DFT results

Within r2SCAN+rVV10, Ba2GeTe3 (C2/c) is found to have a m*_DOS (electrons) of 0.72 m₀, a 300 K effective density of conduction-band states NC of 1.5e+19 cm⁻³, a ΔE to next CB of 0.10 eV, an effective mass of holes of 1.6 m₀, a DOS effective mass m*_DOS (holes) of 3.2 m₀ and a Nv at 300 K of 1.5e+20 cm⁻³.

Within r2SCAN+rVV10, C10H10F6O (P-1) is found to have a m*_DOS (electrons) of 6.3 m₀, a 300 K effective density of conduction-band states NC of 4e+20 cm⁻³, a ΔE to next CB of 0.27 eV, an effective mass of holes of 17 m₀, a DOS effective mass m*_DOS (holes) of 14 m₀ and a Nv at 300 K of 1.3e+21 cm⁻³.

Within DFT-r2SCAN, Na2LiCuO2 (P42/mnm) is found to have a m*_DOS (electrons) of 2.7 m₀, a 300 K effective density of conduction-band states NC of 1.1e+20 cm⁻³, a ΔE to next CB of 0.90 eV, an effective mass of holes of 5.3 m₀, a DOS effective mass m*_DOS (holes) of 23 m₀ and a Nv at 300 K of 2.7e+21 cm⁻³.

Within r2SCAN+rVV10, Cs2CuNbSe4 (Fddd) is found to have a m*_DOS (electrons) of 3.0 m₀, a 300 K effective density of conduction-band states NC of 1.3e+20 cm⁻³, a ΔE to next CB of 0.00 eV, an effective mass of holes of 2.4 m₀, a DOS effective mass m*_DOS (holes) of 6.6 m₀ and a Nv at 300 K of 4.2e+20 cm⁻³.